First-principles data

C14N2H6SeO (space group P1)
functional: rVV10
cell volume V: 248.5 Å³
number of formula units Z: 1

fluorite-type Al2Cu (space group Fm-3m)
functional: r²SCAN
cell volume V: 188.3 Å³
number of formula units Z: 4
volume per atom: 15.69 Å³

Cu2In2STe3 (space group C2)
functional: HISS+SOC
cell volume V: 443.5 Å³
number of formula units Z: 2

Fe3InSn2 (space group Cmmm)
functional: r²SCAN
remark: not the ground state
cell volume V: 217.8 Å³
number of atoms in the cell: 12

Al3AsSb2 (space group I-4m2)
functional: LDA
remark: doubtful
cell volume V (12 atoms): 315.2 Å³
volume per atom: 26.26 Å³

cuprostibite (dicopper antimonide)
functional: PBE
cell volume V: 100.1 Å³
number of atoms in the cell: 6

NbW3Mo2 (space group P4/mmm)
functional: r²SCAN
cell volume V (Z = 1): 96.67 Å³
volume per atom: 16.11 Å³

Ca3Ni3Cu (space group Cmcm)
functional: r²SCAN
cell volume V: 536.2 Å³
number of atoms in the cell: 28
volume per atom: 19.15 Å³